Simulation summary

compound	space group	system	functional	result
Al3BN4	Cm	(010) surface, ending in Al3BN4 over Al3BN4, from the bulk band edges	HSE	surface electron affinity 0.86 eV
Cs1 F6 Ga1 Pb1	P312, trigonal	-	r2SCAN with spin–orbit coupling	valence spin splitting 4 meV; conduction spin splitting 0.00 meV
gamma′-NbCo<sub>3</sub>	-	-	r²SCAN	states at the Fermi level 0.67 per eV per atom
Cd2 Hg2 Se5 Zn1	Cm, monoclinic	-0.75% isotropic strain within the (001) plane	PET-OMAD-S (machine-learned potential)	lowest optical phonon at the zone centre (negative if imaginary) 20.29 cm⁻¹
2D heterostructure SnSe<sub>2</sub>/HfSeS	-	-	r2SCAN+rVV10 with HSE06 band edges	electron barrier from the lower sheet into the upper -0.328 eV
Cr3 Li4 Mn1 O16 P4	Pm, monoclinic	-	r2SCAN+U	electrons per atom (filled shells, Mn 3d) 5.2; band centre from the valence band top (filled shells, Mn 3d) -3.84 eV; electrons per atom (filled shells, Cr 3d) 4.4; band centre from the valence band top (filled shells, Cr 3d) -1.85 eV; electrons per atom (filled shells, P 3p) 1.1; band centre from the valence band top (filled shells, P 3p) -8.15 eV
Ba1 F8 Y2	C2/m, monoclinic	-	r2SCAN0	static dielectric constant 9.4
CuAuF4	P-1	-	r²SCAN	elastic constant (C44) 22.0 GPa; elastic constant (C55) 17.4 GPa; elastic constant (C66) 11.2 GPa; elastic constant (C14) 1.2 GPa; elastic constant (C15) 3.6 GPa; elastic constant (C16) -7.1 GPa
Rb<sub>2</sub>Cu(H<sub>2</sub>P<sub>2</sub>O<sub>7</sub>)<sub>2</sub>·2H<sub>2</sub>O	P-1, triclinic	-	HSE	theoretical band gap 4.57 eV
Pb2AlNbO6	Fm-3m	-	GGA-PBEsol	hole mass (harmonic mean over directions) 0.422 m_e; shear modulus (Hill average) 95.01 GPa; Young's modulus (Hill average) 243.3 GPa; elastic constant C11 290.0 GPa; elastic constant C12 132.2 GPa
AcMg9Ag2	I41/amd	-	r2SCAN, with independent particles	film's extinction coefficient k at 365 nm 3.18; film's refractive index n at 365 nm 0.79
Br2 Ge1 I1 Tl1	Cm, monoclinic	-	r2SCAN+rVV10 shifted to the HSE06 gap	theoretical onset above band gap 0.05 eV; onset of direct absorption at 10 per μm 2.13 eV; direct absorption at 589 nm 9.7 per μm; efficiency of an ideal solar cell 0.5 μm thick by direct absorption 30.2 %
Fr2 O3 Th1	C2/m, monoclinic	-	r²SCAN	hole mass (at 7° from [10−1]) 1.2 m_e; hole mass (along b) 3.9 m_e; hole mass (at 14° from [101]) 5.2 m_e
Au2 Ga4 Y3	C2/m, monoclinic	-	r²SCAN	volume 20.7 Å³ per atom
Mg1 Rh2 Si1	P4/mmm, tetragonal	-	r²SCAN	interband ε2 (3 eV) 11; interband ε2 (5 eV) 6.3
MoO<sub>2</sub>(101) (P4<sub>2</sub>/mnm) on top of Bi<sub>2</sub>GeTe<sub>4</sub>(0001) (R-3m)	-	-	r2SCAN+rVV10	shortest distance across 2.83 Å